{"formula": "Cd3ZnS3Te", "sg": "P3m1", "case": "(11-20) surface, 4.1 Å film", "xc": "r2SCAN", "surface energy [J/m²]": 0.23}
{"formula": "hexagonal TlLaO(CO3)", "sg": "P-6m2", "case": "(11-22) face", "xc": "PBEsol", "surface energy [J/m²]": 0.43}
{"formula": "tetragonal Mo2Be(111) surface", "sg": "I4/mcm", "xc": "r2SCAN", "surface energy [J/m²]": 3.32}
{"formula": "monoclinic BaAgBiSe3(010) surface", "sg": "P2_1/m", "case": "thickness t = 8.5 Å", "xc": "r2SCAN", "surface energy [J/m²]": 0.47}
{"formula": "orthorhombic V3SiC(100) surface", "sg": "Pnma", "case": "terminated by V (out of VC) over V, C (out of VC) and Si", "xc": "r2SCAN", "surface energy [J/m²]": 3.45}
{"formula": "orthorhombic YCu4Al(010) surface", "sg": "Cmmm", "xc": "r2SCAN", "surface energy [J/m²]": 1.51}
{"formula": "Cs4Ba3Bi(CO3)4SeF3", "sg": "P-6m2", "case": "(11-21) surface", "xc": "r2SCAN+rVV10", "surface energy [J/m²]": 0.48}
{"formula": "orthorhombic HgCd2Te3(100) surface", "sg": "Cmc2_1", "xc": "r2SCAN", "surface energy [J/m²]": 0.17}
{"formula": "tetragonal NaSrP(211) surface", "sg": "P4/nmm", "xc": "r2SCAN", "surface energy [J/m²]": 0.62}
{"formula": "tetragonal SrSm2Se4(100) surface", "sg": "I-42d", "xc": "r2SCAN", "surface energy [J/m²]": 0.62}
{"formula": "spinel CuZr2S4(111) surface", "xc": "r2SCAN+rVV10", "surface energy [J/m²]": 0.94}
{"formula": "rhombohedral thallium bismuth telluride (TlBiTe2)", "sg": "R-3m", "case": "(10-11) face, terminated by half a plane of Bi over Te", "xc": "r2SCAN+rVV10", "surface energy [J/m²]": 0.44}